First-principles data

* C₈H₂₄Cl₂CuN₄O₈ (P-1): HSE06+D3(BJ) (remark: doubtful: it includes the strain energy of another functional's geometry) ΔEf -0.21 eV per atom
* LiBaAlP₂ (C2/m): r2SCAN meta-GGA distance to the convex hull 0.0 meV/atom, E_coh 3.86 eV per atom, density 3.48 g/cc
* LaLuMgIn (F-43m): r2SCAN meta-GGA calculated energy band gap 0.00 eV
* PaNH₂ (Pmmn): r2SCAN meta-GGA atomic volume 10.2 Å³/atom
* strontium orthosilicate(001) (Fddd), terminated by 2 O, with Sr₂Si beneath, from the bulk band edges: r2SCAN meta-GGA surface ionization energy 6.37 eV
* Ca3Pd2 (R-3): r2SCAN meta-GGA (remark: metallic, and in good metals electrons carry most of the heat) electronic contribution to the thermal conductivity at 300 K (Wiedemann–Franz law) 36 W m⁻¹ K⁻¹, B/G 2.13, compressional wave velocity 3.97 km s⁻¹, transverse speed of sound 2.13 km s⁻¹, average elastic wave velocity vm 2.38 km s⁻¹, ΘD 239 K, minimum phonon thermal conductivity 0.52 W m⁻¹ K⁻¹
* CuHgSeBr (Pmma), point defect V_Se: DD-RSH-CAM (remark: further charges may be stable) (0/-2) level relative to the valence band maximum 2.50 eV, (0/-2) level's depth below the conduction band minimum 0.05 eV
* cubic RbCaF₃ (110)/cuprite Cu₂O (110) junction: r2SCAN+rVV10 with HSE06 band edges valence band offset ΔEv (positive if lower in Cu₂O) -4.67 eV, conduction band offset ΔEc (positive if lower in Cu₂O) 2.10 eV
* BaZnCm₂O₅ (I4/mcm): r2SCAN meta-GGA total moment μ_tot 0.00 μB per formula unit
* RbYbS₂ (P6₃/mmc): r2SCAN meta-GGA me* 0.53 m_e
* Sn₃Te₃Se (P2₁/m): r2SCAN+rVV10 Drude plasma energy ħΩ_p 2.79 eV, Fermi-surface rms average of vF 5.00 ×10⁵ m/s, ρ0 × λ 32.9 ×10⁻¹⁶ Ω m², lowest plasma frequency ωp 2.55 eV, largest intraband plasma frequency 3.00 eV, electrical resistivity times electron mean free path (ρ·λ) for transport along the best axis 28.5 ×10⁻¹⁶ Ω m²
* InGa7N8 (Cm): r2SCAN meta-GGA specific heat c at T = 300 K 0.402 J/g·K
* Fe4Ni (I4/m): r2SCAN meta-GGA largest atomic magnetic moment 2.88 Bohr magnetons, spontaneous magnetization 2.40 T, absolute spin polarisation at the Fermi level 56 %, magnetic energy difference ΔE = E_other − EFM (lowest-energy other order) 198 meV per magnetic atom [measured: Fe0.8Ni0.2 (alloy): saturation moment per atom = 2.22 μB]
* trigonal Te (10-10)/orthorhombic BaZnF₄ (110): r2SCAN+rVV10 interface separation energy 0.28 J/m², minimum atom–atom distance between film and substrate 2.97 Å, dipole-induced potential shift at the interface -0.18 eV
* Y2Au3Si2 (C2/m): r2SCAN meta-GGA bulk modulus 115 GPa
* V11Co (Immm), -1.2% uniaxial strain along [001]: r2SCAN meta-GGA atomic volume 12.9 Å³/atom